compound  space group  theory  result
trigonal B₄P₂AsSb  P3m1  DFT (r2SCAN)  conventional cell volume (8 atoms) 109.7 Å³
Heusler Pd₂MnSn  -  OFR2  cell volume 254.7 Å³; number of formula units Z 4
orthorhombic TlPO₄  Pnma  DFT (r2SCAN)  conventional cell volume 321.6 Å³; number of atoms in the cell 24
hexagonal Co₃Ru  P6₃/mmc  DFT (r2SCAN)  cell volume 93.04 Å³; number of formula units Z 2
tetragonal TiV₃  P4/nmm  PET-MAD-S 1.6 (machine-learned potential)  unit-cell volume 115.4 Å³; number of atoms in the cell 8
RhNi5Cu4  P4/mmm  PET-OMat-S (machine-learned potential)  cell volume 115.1 Å³; number of atoms in the cell 10
YTaOs  P4/nmm  DFT (PBE)  unit cell volume 134.0 Å³; number of atoms in the cell 6
orthorhombic IrS₂  Pnma  AM05  conventional cell volume 394.3 Å³; number of formula units Z 8